C14H20O3 (space group P-1)
functional: r2SCAN+rVV10
shortest C–H bond length: 1.08 Å
closest C–C contact distance: 1.33 Å
shortest C–O bond length: 1.42 Å

tetragonal Ni15MnGe4 (space group #123)
functional: r²SCAN
shortest Ni–Ge bond length: 2.48 Å
closest Ni–Ni contact distance: 2.48 Å
shortest Mn–Ni bond length: 2.50 Å